Simulation summary

Compound, Space group, Case, Functional, Cell volume per atom [Å3/atom]
rhombohedral Ge2 Pb2 S1 Te3, R3m, +2.4% (0001) biaxial strain, DFT (PBEsol), 28
monoclinic Li1 Np2 Rb2 Se6, C2/m, -, r²SCAN+rVV10, 32